Computed values

Task: estimate the r²SCAN result for Sr₆Ga₂N [No. 14].
Answer: convex hull distance ΔE_hull 14 meV/atom, E_coh 2.80 eV/atom, density of states at the Fermi energy 0.17 per eV per atom, band-structure Sommerfeld coefficient γ_band 3.60 mJ/(mol K²) and mass density 3.68 g/cm³

Task: estimate the r²SCAN result for Ca6MgZn5 [Cmmm].
Answer: convex hull distance ΔE_hull 33 meV/atom, E_coh 1.99 eV/atom, density of states at the Fermi energy 0.62 per eV per atom, band-structure Sommerfeld coefficient γ_band 17.6 mJ/(mol K²) and mass density 3.22 g/cm³

Task: estimate the PBEsol+DMFT result for FeZn₂Al₆ [No. 189] (+1% (0001) biaxial strain).
Answer: Sommerfeld coefficient γ 12.096 mJ/(mol K²)

Q: What does r²SCAN give for Hf₄VRu₅ [No. 123]?
A: The convex hull distance ΔE_hull is 44 meV/atom, the E_coh is 6.87 eV/atom, the density of states at the Fermi energy is 0.28 per eV per atom, the band-structure Sommerfeld coefficient γ_band is 6.5 mJ/(mol K²), the mass density is 13.02 g/cm³ and the formation energy per atom including spin-orbit coupling is -0.721 eV/atom.

Q: What does r²SCAN give for Mg5Zn4 [P63/mcm]?
A: The convex hull distance ΔE_hull is 85 meV/atom, the E_coh is 1.63 eV/atom, the density of states at the Fermi energy is 0.33 per eV per atom, the band-structure Sommerfeld coefficient γ_band is 6.93 mJ/(mol K²) and the mass density is 3.87 g/cm³.

Q: What does r²SCAN give for Sc4CON2 [I4/mmm]?
A: The convex hull distance ΔE_hull is 5 meV/atom, the E_coh is 6.68 eV/atom, the density of states at the Fermi energy is 0.014 per eV per atom, the band-structure Sommerfeld coefficient γ_band is 0.24 mJ/(mol K²) and the mass density is 4.21 g/cm³.

Task: estimate the PBEsol+DMFT result for CaCuO2 [P4/mmm] (-2% uniaxial strain along [100]).
Answer: Sommerfeld coefficient γ 3.684 mJ/(mol K²)

Task: estimate the r²SCAN result for Sc₄N₃ [No. 166].
Answer: convex hull distance ΔE_hull 12 meV/atom, E_coh 6.23 eV/atom, density of states at the Fermi energy 0.25 per eV per atom, band-structure Sommerfeld coefficient γ_band 4.20 mJ/(mol K²) and mass density 3.94 g/cm³

Task: estimate the PBEsol+DMFT result for Sc4FeAl3 [P4/mmm].
Answer: Sommerfeld coefficient γ 8.176 mJ/(mol K²)

Task: estimate the PBEsol+DMFT result for NbPt₄S₆Se₄ [No. 156].
Answer: Sommerfeld coefficient γ 8.68 mJ/(mol K²)

Q: What does PBEsol+DMFT give for TaCrB₄ (11-20) [No. 191] (thickness t = 7.6 Å)?
A: The Sommerfeld coefficient γ is 10.872 mJ/(mol K²).

Q: What does PBEsol+DMFT give for SrLaCo (100) [No. 63] (thickness t = 3.9 Å) (remark: doubtful: a label or description may not fit the structure that was computed)?
A: The Sommerfeld coefficient γ is 12.777 mJ/(mol K²).

Task: estimate the r²SCAN result for La2Cu3GaGe4 [P-4m2].
Answer: convex hull distance ΔE_hull 24 meV/atom, E_coh 4.35 eV/atom, density of states at the Fermi energy 0.20 per eV per atom, band-structure Sommerfeld coefficient γ_band 4.8 mJ/(mol K²) and mass density 7.40 g/cm³

Q: What does r²SCAN give for FeTi₆S₁₂ [No. 12]?
A: The convex hull distance ΔE_hull is 0.0 meV/atom, the E_coh is 5.04 eV/atom, the density of states at the Fermi energy is 0.27 per eV per atom, the band-structure Sommerfeld coefficient γ_band is 12.0 mJ/(mol K²) and the mass density is 3.43 g/cm³.

Task: estimate the r²SCAN result for Nb₂NiRh [No. 139].
Answer: convex hull distance ΔE_hull 60 meV/atom, E_coh 6.03 eV/atom, density of states at the Fermi energy 0.79 per eV per atom, band-structure Sommerfeld coefficient γ_band 7.48 mJ/(mol K²) and mass density 9.71 g/cm³

Q: What does r2SCAN+rVV10, harmonic, at constant volume give for Mg₃Al₂Se₆ [No. 166]?
A: The r2SCAN harmonic phonon heat capacity at 298 K is 252 J/(mol K).